Simulation summary

When orthorhombic PdFe2P in #63 is calculated with r²SCAN, the ΔE_hull is 91 meV atom⁻¹, the atomization energy per atom is 4.46 eV per atom, the DOS at the Fermi level is 0.34 per eV per atom, the Sommerfeld constant without mass enhancement is 3.20 mJ/(mol K²) and the D_calc is 8.14 g/cc.
We ran r²SCAN+rVV10 on monoclinic Bi2AuAgCa2 in #6 and found that its ΔE_hull is 18 meV atom⁻¹, its atomization energy per atom is 3.45 eV per atom, its DOS at the Fermi level is 0.03 per eV per atom, its Sommerfeld constant without mass enhancement is 0.48 mJ/(mol K²), its D_calc is 8.20 g/cc and its ΔEf with SOC is -0.686 eV per atom.
When hexagonal RhTiAs in #189 is calculated with PBEsol+DMFT, the electronic heat capacity coefficient is 3.945 mJ/(mol K²).
When tetragonal InZn2Ti2 in #83 (double counting: fixed, bands: pbesol, kelvin: 600) is calculated with PBEsol+DMFT at 600 K with a fixed double counting, the proportion of states on the magnetic ions at the poorer edge of the DMFT band gap, defined as 0 if the gap is absent or set by a broad band is 0.00 % and the electronic heat capacity coefficient by DMFT is 8.85 mJ/(mol K²).